formula  symmetry  functional  result
Sn₂S₃O₁₂  R-3, rhombohedral  rev-vdW-DF2  volume of the unit cell (hexagonal axes, Z = 6) 1432 Å³
TeMoO₆  P4/mbm, tetragonal  CHGNet 0.3.0 (machine-learned potential)  unit cell volume (16 atoms) 219.8 Å³